Calculated properties

r²SCAN+DMFT at 600 K, paramagnetic predicts that cubic BaNbO3 has a mass enhancement m*/m from DFT+DMFT of 1.26, a Sommerfeld coefficient γ per formula unit from DMFT of 4.3 mJ/(mol K²), a largest PM-state long-lived site magnetic moment along one axis calculated with DMFT of 0.20 μ_B and a DMFT bandgap E_g in the PM phase of 0.0 eV.